DFT results

crystal & symmetry & method & remark & maximum zone-center phonon frequency (no LO-TO splitting) [cm^-1] \\
\hline
rhombohedral Al$_{2}$Ga$_{3}$P$_{4}$Sb & R3m, No. 160 & GGA-PBEsol & without LO-TO splitting & 432 \\
tetragonal magnesium vanadium oxide (Mg$_{4}$VO$_{5}$) & I4/m, No. 87 & r2SCAN+U & without LO-TO splitting & 560 \\